DFT results

- triclinic lithium iron(III) diphosphate [P-1]: r²SCAN magnetic moment 0.00 μB/formula unit
- monoclinic CaVPbO5 [C2/m]: r²SCAN net magnetic moment 0.00 μB per formula unit